Calculated properties

compound  space group  system  theory  ZPL (e⁻ capture at q = 0) [eV]  reorganisation energy λ for electron capture by a centre of charge 0 [eV]  average phonon energy ⟨ħω⟩ for electron trapping at a defect of charge 0 [meV]  lower bound on the HR factor for electron capture at charge 0  classical electron capture barrier for charge state 0 [eV]  vertical emission energy for radiative electron capture by the 0 state [eV]
Sr6Sc2Al4O15  C2  point defect Mg(Sc)  r2SCAN with HSE06 band edges  4.47  1.34  57  23.7  1.81  3.12